With r2SCAN, we obtain for YScZnAl (F4̄3m, cubic) a 3p-projected electron count per Al site in the occupied bands of 2.7 and an EF-referenced center of mass of the occupied Al 3p partial DOS of -1.96 eV. With r2SCAN, we obtain for Y₂ScCu₄Si₄ (Immm, orthorhombic) a 4d-projected electron count per Y site in the occupied bands of 2.4, an EF-referenced center of mass of the occupied Y 4d partial DOS of -2.93 eV, a 3d-projected electron count per Sc site in the occupied bands of 1.9, an EF-referenced center of mass of the occupied Sc 3d partial DOS of -1.92 eV, a 3d-projected electron count per Cu site in the occupied bands of 9.7 and an EF-referenced center of mass of the occupied Cu 3d partial DOS of -3.55 eV. Calculations on Rb₂MgHg₂Se₄ (C2/m, monoclinic) with r2SCAN+rVV10 yield a 4p-projected electron count per Rb site in the occupied bands of 6.0, an occupied Rb 4p band centre relative to the VBM of -10.86 eV, a 5d-projected electron count per Hg site in the occupied bands of 10, an occupied Hg 5d band centre relative to the VBM of -6.59 eV, a 4p-projected electron count per Se site in the occupied bands of 5.1 and an occupied Se 4p band centre relative to the VBM of -1.85 eV. Calculations on Gd₂MoO₃(SeO₃)₃ (P1̄, triclinic) with r2SCAN yield a 5d-projected electron count per Gd site in the occupied bands of 1.1, an occupied Gd 5d band centre relative to the VBM of -3.39 eV, a 4f-projected electron count per Gd site in the occupied bands of 7.1, an occupied Gd 4f band centre relative to the VBM of -2.72 eV, a 4d-projected electron count per Mo site in the occupied bands of 3.4 and an occupied Mo 4d band centre relative to the VBM of -4.23 eV.